Simulation summary

compound	symmetry	functional	theoretical optical energy gap from BSE on top of G0W0 [eV]	lowest G₀W₀-BSE excitation energy at Q = 0 [eV]	theoretical Eb of the optical-gap exciton [eV]
beta-hafnium molybdate	-	G0W0 with the Bethe-Salpeter equation (from r2SCAN)	3.80	3.89	1.04
Ra₂LuTaO₆	Fm3̄m, No. 225	G0W0 with the Bethe-Salpeter equation (from r2SCAN)	5.02	5.02	0.63
ZrSnO₄	Cmmm, No. 65	G0W0 with the Bethe-Salpeter equation (from r2SCAN)	4.11	4.11	0.27